DFT results

We ran r2SCAN on tetragonal Ir2NdSi2 in #129 and found that its DOS(EF) is 0.48 per eV per atom.
When orthorhombic Ru2SmB2 in #70 is calculated with r2SCAN, the DOS(EF) is 0.34 per eV per atom.
We ran r2SCAN on BaSrAl in I4mm and found that its DOS(EF) is 0.68 per eV per atom.
We ran r2SCAN on hexagonal Al3Ni2Ca in #191 and found that its DOS(EF) is 0.63 per eV per atom.
When rhombohedral Al3Pt4Zr in #166 is calculated with r2SCAN, the DOS(EF) is 0.30 per eV per atom.
When BaCdGe in P63/mmc is calculated with r2SCAN, the DOS(EF) is 0.090 per eV per atom.
When tetragonal Pt2TmSi2 in #139 is calculated with r2SCAN, the DOS(EF) is 0.52 per eV per atom.
We ran r2SCAN on cubic Sn3LaBa4O12 in #229 and found that its DOS(EF) is 0.46 per eV per atom.